{"formula": "Cmcm LaRh(001) on Fm-3m CrN(100)", "xc": "r2SCAN+rVV10 with HSE06 band edges", "remark": "this method failed a lab check: a barrier's change between two metals on one substrate", "electron Schottky barrier [eV]": 0.27, "hole Schottky barrier [eV]": 1.35}